{"compound": "FeGa4Mn3", "space_group": "P4/mmm", "method": "r2SCAN", "formation enthalpy [eV/atom]": -0.19}
{"compound": "AlAsGaSb", "space_group": "Pmm2", "system": "under biaxial strain of -2.4% in the (001) plane, other dimensions fixed", "method": "r2SCAN", "energy relative to the unstrained structure [meV atom⁻¹]": 14.09, "average in-plane normal stress (+ tensile, − compressive) [GPa]": -3.813}
{"compound": "LiNaS2Zn", "space_group": "P3m1", "method": "r2SCAN", "occupation n_3d per Zn atom": 10, "band center ε_3d − E_VBM of occupied Zn states [eV]": -6.16, "occupation n_3p per S atom": 5.3, "band center ε_3p − E_VBM of occupied S states [eV]": -1.81}
{"compound": "SnSe(100) [Pnma] deposited on tetragonal SnO2(100)", "method": "r2SCAN+rVV10", "work of separation per unit area [J/m^2]": 0.548, "shortest nearest-neighbour distance across the interface [Å]": 2.16, "dipole-induced potential shift at the interface [eV]": -1.81}
{"compound": "ML SnO on a Pd(100) electrode", "method": "r2SCAN+rVV10 with HSE06 band edges", "remark": "the sheet didn't stay whole; this method failed a lab check: a barrier's change between two contacts, against spectra", "electron barrier height [eV]": 2.04, "hole barrier height [eV]": 1.95}
{"compound": "Ag2Se2Sr", "space_group": "P-3m1", "method": "PBEsol", "formation enthalpy [eV/atom]": -0.86}
{"compound": "La2O4SeSi", "space_group": "Pbcm", "system": "F dopant on an O site, at (0.23, 0.58, 0.03) on a 8e lattice site", "method": "HSE06", "(+1/−1) transition level above the valence band [eV]": 2.57, "(+1/−1) transition level below the conduction band [eV]": 1.18}
{"compound": "KO6SrTbW", "space_group": "F-43m", "method": "r2SCAN", "average volume per atom [A^3/atom]": 14.3}
{"compound": "N2Ti3Zn (10-12) surface", "space_group": "P63/mmc", "method": "r2SCAN", "workfunction [eV]": 3.42}
{"compound": "La7Rh3", "space_group": "P63mc", "method": "r2SCAN", "real relative permittivity (n² − k²) at 633 nm": -6.8, "ε2 at 633 nm": 20}
{"compound": "Be2C", "space_group": "Fm-3m", "method": "r2SCAN", "occupation n_2p per C atom": 3.6, "band center ε_2p − E_VBM of occupied C states [eV]": -4.32}
{"compound": "monoclinic AgCNS", "method": "r2SCAN", "remark": "doubtful: it relaxed to a cell whose proportions differ from the given one's by over 8%", "lowest Γ-point phonon frequency excluding acoustic modes (imaginary reported as negative) [1/cm]": 23.23, "mean clamped-ion dielectric constant": 4.404, "zero-frequency electronic refractive index (directional average)": 2.099}